Formula, Space group, Theory, Cell volume per atom [Å3/atom]
TiCuAl2, P-6m2, EAM (force field), 16.0